DFT results

Calculations on Ag migration by the vacancy mechanism in Ag2B2SeS3 in C2 (charge: 1, path: the easiest that leads in all three directions) with r2SCAN on a learned potential's paths yield a migration barrier Em for 3D percolation of 0.45 eV. Calculations on Se vacancy hopping in sudovikovite (platinum diselenide) (path: the easiest that leads in all three directions) with r2SCAN+rVV10 on a learned potential's paths yield a migration barrier Em for 3D percolation of 3.18 eV. With r2SCAN on a learned potential's paths, we obtain for Sn vacancy hopping in hexagonal Sn₅Ba in P6/mmm (path: the easiest that leads in all three directions) a migration barrier Em for 3D percolation of 1.09 eV. Calculations on Cu vacancy hopping in CuAu-ordered copper aluminum diselenide (ion charge: 1, path: the easiest that leads in all three directions) with r2SCAN+rVV10 on a learned potential's paths yield a migration barrier Em for 3D percolation of 0.79 eV. Calculations on vanadium vacancy hopping in trigonal V₆C₅ (path: the easiest that leads in all three directions) with r2SCAN on a learned potential's paths yield a migration barrier Em for 3D percolation of 4.96 eV.